DFT results

* zinc-blende ZnS [F-43m], +1% biaxial strain in the (001) plane: PET-OMAD-S (machine-learned potential) E(ε) − E(0) 1.037 meV per atom, average in-plane stress (tensile positive) 0.871 GPa